Simulation summary

Formula	Symmetry	System	Method	Result
AuGaO2	No. 166	temperature: 300	r²SCAN	κ_ph ∥ c (300 K, BTE, r2SCAN) 27.95 W m-1 K-1
AlMoO4	No. 12	temperature: 300	r²SCAN	κ_ph ∥ c (300 K, BTE, r2SCAN) 22.96 W m-1 K-1
beryllium orthosilicate	No. 111	temperature: 300	r²SCAN	κ_ph ∥ c (300 K, BTE, r2SCAN) 126.14 W m-1 K-1
Ge9Si	No. 160	temperature: 300	r²SCAN	κ_ph ∥ c (300 K, BTE, r2SCAN) 34.62 W m-1 K-1
BeWN2	R3m	temperature: 300	r²SCAN	κ_ph ∥ c (300 K, BTE, r2SCAN) 37.41 W m-1 K-1
TiSn9O20	No. 65	temperature: 300	r²SCAN	κ_ph ∥ c (300 K, BTE, r2SCAN) 29.60 W m-1 K-1; lattice thermal conductivity enhancement on isotopic purification at 300 K (r2SCAN) 3.68 %
Pb4Sn2TaSbO13	No. 4	temperature: 300	r²SCAN	κ_ph ∥ c (300 K, BTE, r2SCAN) 1.02 W m-1 K-1
chalcopyrite BeSnAs2	I-42d	temperature: 300	r²SCAN	κ_ph ∥ c (300 K, BTE, r2SCAN) 23.96 W m-1 K-1